formula, symmetry, method, result
ScHfCr4, "F222, No. 22", r²SCAN, cell volume (Z = 4) 411.8 Å³
IrNiSi4, "R-3m, No. 166", MACE-MPA-0 (machine-learned potential), "cell volume (hexagonal axes, Z = 3) 262.0 Å³"
ZrNH, F-43m, PBEsol, cell volume (Z = 4) 123.2 Å³
Y3PtIn3Ge2, "P-62m, No. 189", r²SCAN, cell volume (9 atoms) 200.1 Å³
ZrTiFe2H2, "C2/m, No. 12", PBEsol, cell volume 240.8 Å³; number of atoms in the cell 24
hafnium nitride, "P6_3/mmc, No. 194", r²SCAN, cell volume 47.96 Å³; number of atoms in the cell 4
ScNi4Si3, "Pmmn, No. 59", r²SCAN, cell volume (16 atoms) 197.6 Å³
SnGe, "I-4m2, No. 119", MACE-MPA-0 (machine-learned potential), cell volume (12 atoms) 349.9 Å³; volume per atom 29.16 Å³